{"formula": "delafossite AgInO2", "sg": "R-3m", "case": "interstitial Ag", "xc": "DD-RSH-CAM", "transition level ε(+/0) measured from the VBM [eV]": 2.30, "transition level ε(+/0) measured down from the CBM [eV]": 0.06}
{"formula": "CuHPO4", "sg": "R-3", "case": "temperature: 300 K", "xc": "r2SCAN meta-GGA", "phonon thermal conductivity in the a direction inside one 100 nm grain [W/mK]": 1.9, "b-axis lattice thermal conductivity of a single 100 nm grain [W/mK]": 1.9}
{"formula": "IrZr3C", "sg": "Cmcm", "xc": "r2SCAN meta-GGA", "absorptive part of the interband relative permittivity at 0.5 eV": 77, "absorptive part of the interband relative permittivity at 0.75 eV": 45, "absorptive part of the interband relative permittivity at 1 eV": 36, "absorptive part of the interband relative permittivity at 1.25 eV": 32, "absorptive part of the interband relative permittivity at 1.5 eV": 26, "absorptive part of the interband relative permittivity at 2 eV": 20}
{"formula": "RuCoFeV", "sg": "Pmmm", "xc": "r2SCAN meta-GGA", "calculated electronic band gap [eV]": 0.00}
{"formula": "BaNiS2O8", "sg": "C2/m", "xc": "r2SCAN+U", "bulk modulus K [GPa]": 57}
{"formula": "B2 AlPd", "xc": "PET-OMAD-S (machine-learned potential)", "E_f [eV atom⁻¹]": -0.89, "measured": "AlPd (phase not stated): formation enthalpy = -180 kJ/mol"}
{"formula": "PtRhBa", "sg": "Imma", "xc": "r2SCAN meta-GGA", "ρλ figure of merit along the worst transport axis [×10⁻¹⁶ Ω m²]": 17.8}
{"formula": "Ru5MgSi4", "sg": "P4/mmm", "xc": "r2SCAN meta-GGA", "average net Bader charge per Mg atom [e]": 1.58, "average net Bader charge per Ru atom [e]": -1.00, "average net Bader charge per Si atom [e]": 0.85}